Task: estimate the r2SCAN+U result for cubic KCo₂F₆ [F-43m].
Answer: density 3.67 g cm⁻³ and E_hull (compound itself excluded from the hull) 35 meV atom⁻¹

Task: estimate the r2SCAN+rVV10 result for RbPS3 [R3m].
Answer: density 2.47 g cm⁻³, E_hull (compound itself excluded from the hull) 76 meV atom⁻¹ and cohesion energy 3.47 eV atom⁻¹

Task: estimate the r2SCAN+U result for tetragonal K₃Mn₂Sc₂F₁₃ [I4/mmm].
Answer: density 3.40 g cm⁻³ and E_hull (compound itself excluded from the hull) 44 meV atom⁻¹

Q: What does r²SCAN give for tetragonal ScCr₂Al₄ [I4/mmm]?
A: The density is 3.80 g cm⁻³, the E_hull (compound itself excluded from the hull) is 65 meV atom⁻¹, the cohesion energy is 3.92 eV atom⁻¹ and the electronic DOS g(E_F) is 0.43 per eV per atom.

Task: estimate the r²SCAN result for CaY3Pd4 [Im-3m].
Answer: density 7.12 g cm⁻³, E_hull (compound itself excluded from the hull) 28 meV atom⁻¹, cohesion energy 4.69 eV atom⁻¹ and electronic DOS g(E_F) 0.52 per eV per atom

Q: What does r2SCAN+rVV10 give for monoclinic LiAlTe₃ [Cc]?
A: The density is 4.25 g cm⁻³, the E_hull (compound itself excluded from the hull) is 124 meV atom⁻¹ and the cohesion energy is 3.11 eV atom⁻¹.

Task: estimate the r²SCAN result for cubic Ti₃Te [Fm-3m].
Answer: density 6.40 g cm⁻³, E_hull (compound itself excluded from the hull) 247 meV atom⁻¹ and electronic DOS g(E_F) 0.25 per eV per atom

Q: What does r²SCAN give for InOCl [P4/nmm]?
A: The density is 3.86 g cm⁻³, the E_hull (compound itself excluded from the hull) is 127 meV atom⁻¹ and the cohesion energy is 3.71 eV atom⁻¹.
As measured, InOCl (Pmmn) has a density of 4.64 g/cm³.

Q: What does r²SCAN give for tetragonal RaHfS₃ [I4/mcm]?
A: The density is 6.58 g cm⁻³, the E_hull (compound itself excluded from the hull) is -10 meV atom⁻¹ and the cohesion energy is 5.45 eV atom⁻¹.

Q: What does r2SCAN+U give for monoclinic NaCr₃O₈ [C2/m]?
A: The density is 3.24 g cm⁻³ and the E_hull (compound itself excluded from the hull) is -24 meV atom⁻¹.

Task: estimate the r²SCAN result for orthorhombic LaYMg₂Co₄ [Pmm2].
Answer: density 5.56 g cm⁻³, cohesion energy 3.86 eV atom⁻¹ and electronic DOS g(E_F) 0.57 per eV per atom

Task: estimate the r²SCAN result for tetragonal BaIr₂P₂ [I4/mmm].
Answer: density 9.70 g cm⁻³, cohesion energy 5.59 eV atom⁻¹ and electronic DOS g(E_F) 0.49 per eV per atom

Q: What does r2SCAN+U give for orthorhombic SrMnTc₂O₆ [Pmn2₁]?
A: The density is 6.20 g cm⁻³.

Task: estimate the r2SCAN+rVV10 result for rhombohedral KLa₃P₂S₂ [R-3m].
Answer: density 4.28 g cm⁻³, E_hull (compound itself excluded from the hull) 3 meV atom⁻¹ and cohesion energy 5.37 eV atom⁻¹

Task: estimate the GGA-PBE result for ScRhSn [Pnma].
Answer: density 7.49 g cm⁻³, E_hull (compound itself excluded from the hull) 63 meV atom⁻¹, cohesion energy 5.12 eV atom⁻¹ and electronic DOS g(E_F) 0.36 per eV per atom

Q: What does r²SCAN give for monoclinic U₆Si₅ [C2/m]?
A: The density is 12.81 g cm⁻³, the cohesion energy is 5.43 eV atom⁻¹ and the electronic DOS g(E_F) is 0.964 per eV per atom.

Task: estimate the r²SCAN result for rhombohedral AgNbO₃ (silver niobium oxide) [R3].
Answer: density 6.73 g cm⁻³, E_hull (compound itself excluded from the hull) 15 meV atom⁻¹ and cohesion energy 5.64 eV atom⁻¹
In experiments on AgNbO3 (perovskite type), the density is 6.782 g/cm³ (X-ray cell volume).

Task: estimate the r2SCAN+rVV10 result for monoclinic BaSi₃ [P2₁/m].
Answer: density 3.81 g cm⁻³, E_hull (compound itself excluded from the hull) 90 meV atom⁻¹, cohesion energy 4.43 eV atom⁻¹ and electronic DOS g(E_F) 0.23 per eV per atom

Q: What does GGA-PBEsol give for orthorhombic RbSbClF₅ [Cmcm]?
A: The density is 3.32 g cm⁻³.

Task: estimate the r2SCAN+rVV10 result for Gd2OS2 [P21/c].
Answer: density 6.64 g cm⁻³, E_hull (compound itself excluded from the hull) 6 meV atom⁻¹ and cohesion energy 6.44 eV atom⁻¹

Q: What does r2SCAN+rVV10 give for tetragonal GeNbS [P4/nmm]?
A: The density is 6.74 g cm⁻³, the E_hull (compound itself excluded from the hull) is 217 meV atom⁻¹, the cohesion energy is 5.30 eV atom⁻¹ and the electronic DOS g(E_F) is 0.54 per eV per atom.

Task: estimate the r²SCAN result for cubic Ni₂ZnAl [Fm-3m].
Answer: density 7.47 g cm⁻³, E_hull (compound itself excluded from the hull) 7 meV atom⁻¹, cohesion energy 4.05 eV atom⁻¹ and electronic DOS g(E_F) 0.50 per eV per atom

Q: What does r²SCAN give for hexagonal BaSn₂ [P6₃/mmc]?
A: The density is 5.73 g cm⁻³, the E_hull (compound itself excluded from the hull) is 46 meV atom⁻¹, the cohesion energy is 3.50 eV atom⁻¹ and the electronic DOS g(E_F) is 0.20 per eV per atom.

Task: estimate the rev-vdW-DF2 result for Ti2N2ICl [Pmm2].
Answer: density 4.23 g cm⁻³

Q: What does GGA-PBE give for Ni3Ti-type TiPt₃?
A: The density is 17.08 g cm⁻³, the E_hull (compound itself excluded from the hull) is -80 meV atom⁻¹, the cohesion energy is 6.33 eV atom⁻¹ and the electronic DOS g(E_F) is 0.28 per eV per atom.

Task: estimate the GGA-PBEsol result for face-centered cubic gold (+1.5% (110) biaxial strain).
Answer: density 19.00 g cm⁻³, mean distance to the closest neighbouring atom 2.836 Å, d_min(Au–first shell) 2.836 Å, distance from gold to the furthest atom in its first coordination sphere 2.930 Å and lattice strain Δd/d_0 of the (110) planes -1.754 %
In the lab, unstrained Au (fc cubic, Fm-3m) shows a density of 19.3 g/cm³ (293 K).

Q: What does r2SCAN+U give for orthorhombic FeNbO₃ [Pnma]?
A: The density is 5.87 g cm⁻³, the E_hull (compound itself excluded from the hull) is 204 meV atom⁻¹ and the electronic DOS g(E_F) is 0.13 per eV per atom.

Task: estimate the r²SCAN result for cubic Zr₄N₃H [Pm-3m].
Answer: density 7.03 g cm⁻³, cohesion energy 6.46 eV atom⁻¹ and electronic DOS g(E_F) 0.41 per eV per atom

Task: estimate the r²SCAN result for Li2AlF5 [P-3].
Answer: density 3.03 g cm⁻³, E_hull (compound itself excluded from the hull) 39 meV atom⁻¹ and cohesion energy 4.90 eV atom⁻¹

Q: What does r²SCAN give for Nb2W2Co3 [P6/mmm]?
A: The density is 12.23 g cm⁻³, the cohesion energy is 6.14 eV atom⁻¹ and the electronic DOS g(E_F) is 0.712 per eV per atom.

Task: estimate the r2SCAN+rVV10 result for KYGeS4 [P21/m].
Answer: density 3.16 g cm⁻³, E_hull (compound itself excluded from the hull) 11 meV atom⁻¹ and cohesion energy 4.55 eV atom⁻¹

Task: estimate the r²SCAN result for orthorhombic CuMn₂S₃ [Cmc2₁].
Answer: density 3.78 g cm⁻³, cohesion energy 4.01 eV atom⁻¹ and electronic DOS g(E_F) 0.447 per eV per atom